[r2SCAN] tetragonal Ca2Ge3InZn4 (P-4m2): principal component of the electric field gradient at the calcium site = 1.17 ×10²¹ V/m², Ca quadrupolar asymmetry parameter η_Q = 0.43, magnitude of the Ca quadrupole coupling constant = 1.16 MHz, highest Ca NQR frequency = 0.243 MHz, principal component of the electric field gradient at the indium site = -14.9 ×10²¹ V/m², In quadrupolar asymmetry parameter η_Q = 0.00